compound; space group; theory; remark; result
La2Cr2O3Se2; I4/mmm, No. 139; r2SCAN; not the ground state; volume of the conventional unit cell (Z = 2) 317.3 Å³
RuCo4InGa2; I4/mmm, No. 139; PET-OMat-S (machine-learned potential); -; volume of the conventional unit cell (Z = 4) 412.6 Å³
Bi2Se2Te; R3m, No. 160; HSE06+D3; -; "volume of the conventional unit cell (hexagonal axes) 460.8 Å³; number of atoms in the cell 15"
Au5Sn; R32, No. 155; PET-MAD-S 1.6 (machine-learned potential); -; volume of the conventional unit cell (hexagonal axes, Z = 3) 335.1 Å³
Ta2Ge; P-3m1, No. 164; MACE-MPA-0 (machine-learned potential); -; "volume of the conventional unit cell 53.39 Å³; number of formula units Z 1"
Sn4Ge3Si3; Imm2, No. 44; PBEsol; -; "volume of the conventional unit cell 537.5 Å³; number of formula units Z 2"
RbInPo; Cmcm, No. 63; r2SCAN; -; "volume of the conventional unit cell (12 atoms) 505.9 Å³; volume per atom 42.16 Å³"
MnV2O5; Cc, No. 9; PBE+U; -; volume of the conventional unit cell (Z = 4) 350.4 Å³
Zr6IrTe2; P-62m, No. 189; r2SCAN; -; volume of the conventional unit cell (9 atoms) 196.1 Å³
Mn2Fe5Co; I4mm, No. 107; PET-OMat-S (machine-learned potential); -; "volume of the conventional unit cell 179.8 Å³; number of formula units Z 2"
Cs2SrCd2S4; C2/m; r2SCAN+rVV10; -; "volume of the conventional unit cell 537.5 Å³; number of atoms in the cell 18; volume per atom 29.86 Å³"
WTi3Si2Ge2; Pmm2, No. 25; PBEsol; -; "volume of the conventional unit cell 120.3 Å³; number of formula units Z 1"
Ta; Im-3m; PBEsol; -; "volume of the conventional unit cell 35.29 Å³; number of atoms in the cell 2; volume per atom 17.64 Å³"
BaS2 (barium disulfide); C2/c, No. 15; r2SCAN; -; "volume of the conventional unit cell 357.7 Å³; number of atoms in the cell 12"
ZrTiO4; I41/amd; PBEsol; -; volume of the conventional unit cell (24 atoms) 292.4 Å³
BeAu2SiC2; P-6m2, No. 187; r2SCAN+rVV10; -; "volume of the conventional unit cell 80.44 Å³; number of formula units Z 1"